{"formula": "L12 Al3Tm", "xc": "r²SCAN", "vibrational free energy (50 K) [meV/atom]": 39, "vibrational free energy (100 K) [meV/atom]": 37, "vibrational free energy (200 K) [meV/atom]": 23, "vibrational free energy (298 K) [meV/atom]": -1, "vibrational free energy (600 K) [meV/atom]": -116, "vibrational free energy (1000 K) [meV/atom]": -327}
{"formula": "Mn3CoO8", "sg": "P6_3mc", "xc": "r²SCAN+U", "Curie temperature [K]": 91, "mean field temperature [K]": 158, "Curie Weiss temperature [K]": -25, "spin wave stiffness [meV Å²]": 29, "exchange stiffness [pJ/m]": 0.79}
{"formula": "HfGaCsCl6", "sg": "P-31c", "xc": "r²SCAN+rVV10", "distance to the next valence band [eV]": 0.00}
{"formula": "CuPu3S6", "sg": "Cmc21", "xc": "r²SCAN", "resistivity times mean free path along worst axis [×10⁻¹⁶ Ω m²]": 360, "spin polarisation of current [%]": 100}
{"formula": "MgNbFeIr", "sg": "F-43m", "xc": "r²SCAN", "formation energy [eV per atom]": -0.25}
{"formula": "Rb3LaSb2Te6", "sg": "C2/m", "xc": "r²SCAN+rVV10", "volume [Å³ per atom]": 38.2}
{"formula": "Ir2Ba5O10", "sg": "C222_1", "xc": "r²SCAN", "magnetic moment [μB per atom]": 0.00}
{"formula": "NiRh4Cu", "sg": "P4/mmm", "xc": "r²SCAN", "states at the Fermi level [per eV per atom]": 1.30}
{"formula": "Pt2KS3", "sg": "R-3m", "case": "for T = 600 K", "xc": "r²SCAN", "median speed (heat carriers along the best direction) [km/s]": 1.8, "median lifetime (heat carriers along the best direction) [ps]": 6.9}
{"formula": "Ni4PdPt3", "sg": "P4mm", "xc": "EAM (force field)", "lowest optical phonon at the zone centre (negative if imaginary) [cm⁻¹]": 50.32}
{"formula": "PuHgAc2O8", "sg": "P2/m", "xc": "r²SCAN shifted to the HSE06 gap", "refractive index at long wavelengths": 2.35, "electronic permittivity": 5.53, "refractive index at 589 nm": 2.64, "birefringence at long wavelengths": 0.196, "birefringence at 589 nm": 0.450, "onset of direct absorption at 1 per μm [eV]": 1.84}
{"formula": "a-SbSe (atomic ratio Sb:Se = 40:60)", "xc": "r²SCAN+rVV10", "remark": "a learned potential made the glass; this method failed its lab check; its conductivities tend to be low", "Allen-Feldman thermal conductivity (600 K) [W/(m K)]": 0.183}
{"formula": "Ba2MnO6H6", "sg": "P2_1/c", "xc": "r²SCAN+U", "electron mass (along b) [m_e]": 0.43, "electron mass (along a) [m_e]": 0.43, "electron mass (normal to the ab plane) [m_e]": 0.46}
{"formula": "barium thiosilicate", "sg": "Pnma", "xc": "r²SCAN", "formation energy [eV per atom]": -1.89}
{"formula": "silicon diselenide", "sg": "I-42d", "case": "interstitial silicon, in the growth environment that most promotes this defect", "xc": "r²SCAN+rVV10 with HSE06 band edges", "formation energy with Fermi level at valence band top (charge +4) [eV]": 0.26, "formation energy with Fermi level at valence band top (charge +3) [eV]": 0.29, "formation energy with Fermi level at valence band top (charge +2) [eV]": 0.21, "formation energy with Fermi level at valence band top (charge +1) [eV]": 1.76, "formation energy with Fermi level at valence band top (charge 0) [eV]": 2.98, "formation energy with Fermi level at valence band top (charge -1) [eV]": 4.74}
{"formula": "α-aluminum oxide", "case": "aluminum-site hafnium complexed with aluminum-site carbon", "xc": "r²SCAN", "binding energy (positive if they attract) (C_Al(+1) + Hf_Al(+1) → C_Al–Hf_Al(+2)) [eV]": 0.71}